Calculated properties

Task: estimate the SevenNet-0 (machine-learned potential) result for the (001) surface plane of Li2O (dilithium oxide) (space group P42/mnm) (13.8 Å film).
Answer: specific surface energy 1.0 J m-2

Task: estimate the TASK result for In2GeS (space group I-42d).
Answer: calculated band gap 0.9 eV